Calculated properties

Within DFT-r2SCAN, ScMgAg (space group Pnma) is found to have a L* value of 82, a color coordinate a* of 1, a b* value of 10 and a CIELAB chroma C* of 10.